(001)-oriented tetragonal Nb₅Ge₃ surface by r²SCAN -> WF 3.78 eV